DFT results

Ge<sub>3</sub>Mg<sub>2</sub>O<sub>8</sub> (C2/m, #12), magnesium on the germanium site, Wyck. 2a, frac. coords. 0 0 0
functional: HSE06
remark: further charges may be stable
charge-state transition level (-2/-1) referenced to the VBM: 1.45 eV
charge-state transition level (-2/-1) under the CBM: 3.87 eV

GeNaNpO<sub>5</sub> (C2/c, #15)
functional: r2SCAN
energy offset ΔE to the next same-spin valence band: 0.34 eV

Ba<sub>3</sub>Cu<sub>2</sub>Mg<sub>2</sub>P<sub>4</sub> (P-3m1, #164)
functional: r2SCAN
V<sub>zz</sub>(Mg): 0.34 ×10²¹ V/m²
asymmetry parameter η of the Mg EFG tensor: 0.00
Mg NQCC (absolute value): 1.66 MHz
highest zero-field quadrupole resonance frequency of the Mg nuclei: 0.497 MHz
V<sub>zz</sub>(Cu): 11.8 ×10²¹ V/m²
asymmetry parameter η of the Cu EFG tensor: 0.00

MnMoO<sub>6</sub>Te (P2<sub>1</sub>2<sub>1</sub>2, #18)
functional: r²SCAN+U+rVV10
pressure coefficient of the band gap dE_g/dP: -62.4 meV/GPa
calculated volumetric deformation potential of the energy gap: 3.89 eV
calculated volume deformation potential of the minimum direct band gap: 3.74 eV
volume scaling exponent of the magnetic moment: 0.05
inverse volume compressibility: 62.4 GPa

C13H11Br2NO (P-1)
functional: r²SCAN+rVV10
formation energy per atom: -0.1 eV atom⁻¹

CdZnTeSe (R3m), (11-20) surface, ending in CdZnTeSe over CdZnTeSe
functional: r²SCAN+rVV10
specific surface energy: 0.5 J/m²

Se<sub>2</sub>Ta<sub>5</sub> (I4/mmm, #139)
functional: r²SCAN+rVV10
resistivity–mean free path product along the worst axis: 44.5 ×10⁻¹⁶ Ω m²

CdO<sub>3</sub>Sn (C2/m, #12)
functional: MVS
CBM effective mass: 0.23 m0

AsCa<sub>2</sub>Pd<sub>2</sub> (Immm, #71)
functional: r2SCAN
C11: 161 GPa
C12: 72.0 GPa
C13: 31.0 GPa
C22: 161 GPa
C23: 36.4 GPa
C33: 120 GPa

amorphous Si<sub>0.63</sub>Al<sub>0.37</sub>O<sub>1.004</sub>N<sub>0.541</sub>
functional: r²SCAN+rVV10
remark: a learned potential made the glass
mass density ρ<sub>m</sub>: 2.823 g/cc
modulus of elasticity in tension: 150.129 GPa
average number of nearest neighbors per cation: 4.102
mean bond distance: 1.737 Å
energy of formation ΔE<sub>f</sub>: -2.303 eV atom⁻¹

amorphous 63.2Ta<sub>2</sub>O<sub>5</sub>·19.8Bi<sub>2</sub>O<sub>3</sub>·5.7Al<sub>2</sub>O<sub>3</sub>·11.3WO<sub>3</sub>
functional: r²SCAN+rVV10
remark: a learned potential made the glass
minimum thermal conductivity κ<sub>min</sub> at 300 K from the Cahill model: 0.68 W/m-K
Cahill–Pohl κ<sub>min</sub>(T → ∞): 0.71 W/m-K
longitudinal sound velocity: 3.64 km s⁻¹
S-wave velocity: 1.97 km s⁻¹

InGa3N4 (P3m1), Sn on In's site, in equilibrium with the phases into which the crystal would decompose
functional: r²SCAN with HSE06 band edges
formation energy (E<sub>F</sub> = E<sub>g</sub>/2): -0.46 eV

O<sub>7</sub>SnTiY<sub>2</sub> (Imma, #74), holes in the valence band
functional: r²SCAN + SOC
absolute Seebeck coefficient S(T = 300 K) at doping level N = 1e+18 cm⁻³: 576 μV K⁻¹
absolute Seebeck coefficient S(T = 300 K) at doping level N = 1e+19 cm⁻³: 385 μV K⁻¹
absolute Seebeck coefficient S(T = 300 K) at doping level N = 1e+20 cm⁻³: 234 μV K⁻¹
absolute Seebeck coefficient S(T = 300 K) at doping level N = 1e+21 cm⁻³: 133 μV K⁻¹

AgCsKSb (P2<sub>1</sub>/m, #11)
functional: r²SCAN+rVV10
effective hole mass along a direction 13° from the a axis: 2.2 m0
hole effective mass along the b axis: 3.4 m0
hole effective mass at 13° from the normal to the ab plane: 4.9 m0

film of hexagonal TaSi<sub>2</sub> (10-10) on cubic HfC (100)
functional: r²SCAN+rVV10
W<sub>sep</sub>: 2.80 J/m²
shortest interatomic distance across the interface: 1.94 Å
contact potential across the interface: -0.27 eV

Ge<sub>2</sub>Se<sub>2</sub>SnTe (Cmc2<sub>1</sub>, #36)
functional: r²SCAN+rVV10 shifted to the HSE06 gap
calculated absorption threshold measured from the band-gap energy: 0.07 eV
direct absorption onset at α = 10 μm⁻¹: 0.99 eV
α<sub>dir</sub>(589 nm): 98 per μm
theoretical maximum power conversion efficiency of a 0.5 μm thick solar cell from direct absorption: 24.1 %

Cl<sub>12</sub>Cs<sub>4</sub>CuP<sub>2</sub> (C2/m, #12)
functional: HSE06
largest unsigned sphere-projected magnetic moment among copper sites: 0.62 Bohr magnetons

Ni<sub>2</sub>PdPt<sub>8</sub> (C2/m, #12)
functional: r2SCAN
formation energy per atom: -0.1 eV atom⁻¹

AgPd<sub>2</sub>Zn (Fm-3m, #225), pressure: 12 GPa
functional: HSE06
lowest zone-centre optic mode frequency (negative when imaginary): 168.0 cm-1

half-Heusler ScPtSb (F-43m), Sb vacancy, in the growth that favours it most
functional: r²SCAN with HSE06 band edges
remark: further charges may be stable
formation energy (E<sub>F</sub> = E<sub>g</sub>/2): 3.09 eV

Br<sub>4</sub>PdSr (I-4m2, #119)
functional: r²SCAN+rVV10
V<sub>zz</sub>(Sr): -1.17 ×10²¹ V/m²
asymmetry parameter η of the Sr EFG tensor: 0.00
Sr NQCC (absolute value): 8.59 MHz
highest zero-field quadrupole resonance frequency of the Sr nuclei: 1.43 MHz
V<sub>zz</sub>(Br): 36.1 ×10²¹ V/m²
asymmetry parameter η of the Br EFG tensor: 0.64

C7H7N2O8Pr (P-1)
functional: r²SCAN+rVV10 shifted to the HSE06 gap
static refractive index n(0): 1.71
optical permittivity ε<sub>opt</sub>: 2.91
refractive index n (λ = 589 nm): 1.74
birefringence Δn at long wavelengths: 0.272
optical birefringence at 589 nm: 0.297
Abbe no.: 33

wurtz-kesterite Cu<sub>2</sub>S<sub>4</sub>SiZn, T = 300 K
functional: r2SCAN
lattice heat conductivity: 6.1 W/m-K
monoisotopic lattice thermal conductivity: 6.2 W/m-K
κ<sub>lat</sub> (grain size 100 nm): 2.4 W/m-K
lattice thermal diffusivity: 3.0 mm²/s
volumetric specific heat at constant volume: 2.02 MJ/(m³ K)
anharmonic linewidth/frequency (heat-capacity-weighted, %): 2.6

Cs<sub>3</sub>SnTe<sub>3</sub> (C2/c, #15), (111) slab
functional: r²SCAN+rVV10
specific surface energy: 0.2 J/m²

NbMoMn3P5 (P-6m2)
functional: r²SCAN+rVV10
largest atomic magnetic moment: 2.81 Bohr magnetons
magnetization: 0.00 T
absolute value of the spin polarization at E<sub>F</sub>: 0.00 %
ferromagnetic stabilization energy relative to the lowest competing magnetic order: -50 meV per magnetic atom

Sr3Au4As2 (C2/m)
functional: r²SCAN+rVV10
V<sub>zz</sub>(As): -14.8 ×10²¹ V/m²
asymmetry parameter η of the As EFG tensor: 0.29
As NQCC (absolute value): 111 MHz
highest zero-field quadrupole resonance frequency of the As nuclei: 56.3 MHz

F<sub>6</sub>Hg<sub>2</sub>Sn (P-1, #2)
functional: r2SCAN
E<sub>g</sub> (r2SCAN, no SOC): 2.68 eV

NiSiSn<sub>2</sub>Sr (I4mm, #107)
functional: PET-OMat-S (machine-learned potential)
elastic stiffness coefficient c<sub>44</sub>: 33.18 GPa
ν (Hill average): 0.297
polycrystalline longitudinal sound velocity: 4.162 km s⁻¹
shear sound speed (polycrystalline): 2.235 km s⁻¹
Debye characteristic temperature from elastic data: 263.7 K

C<sub>6</sub>H<sub>6</sub>MnN<sub>4</sub>S<sub>2</sub> (P2<sub>1</sub>/c, #14)
functional: r²SCAN+rVV10
electron effective mass along the a axis: 6.6 m0
m<sub>e</sub>* along b: 14 m0

F<sub>4</sub>In<sub>2</sub>Np (P-1, #2)
functional: r²SCAN+rVV10
magnetization: 0.001 T
Fermi-level spin polarization: -4 %

PdGe2 (Fm-3m), (110) surface, ending in half a plane of PdGe2 over PdGe2
functional: r2SCAN
vacuum work function: 4.6 eV

TiSn2O6 (P42/mnm)
functional: r²SCAN+U
Wulff shape elongation: 1.39
flatness of the crystal's equilibrium form: 1
fraction of the Wulff shape covered by the predominant {hkl} family: 48 %
average surface energy of the equilibrium crystal shape: 1.27 J/m²
formation energy ΔE<sub>f</sub> for a 5 nm crystallite: -2.263 eV atom⁻¹
Wulff shape sphericity Ψ: 0.90